First-principles data

tetragonal SrEuMnO4 [I4mm, no. 107]; r2SCAN+U; spin polarization of the current: -97 %
monoclinic Ra2YCo3O7 [P2/m, no. 10]; r2SCAN+U; spin polarization of the current: 38 %